Computed values

CaIrGa3 (space group I4mm) was studied in DFT (r2SCAN), where its volume of the conventional unit cell (10 atoms) equals 192.5 Å³. LaAu$_5$ (space group P4/mmm, #123) was studied in hybrid DFT (HSE06), where its volume of the conventional unit cell (Z = 1) equals 123.8 Å³. Within DFT (r2SCAN), NiPd$_3$Cu$_4$ (space group Im$\bar{3}$m, #229) is found to have a volume of the conventional unit cell (Z = 2) of 204.8 Å³. CuAuCdO (space group Pmma, #51) was studied in DFT (r2SCAN), where its volume of the conventional unit cell (Z = 2) equals 128.2 Å³.